At the SCAN+rVV10 level, CaGa2Se2Te2 in Cccm shows a cell volume of 790.1 Å³ and a number of atoms in the cell of 28.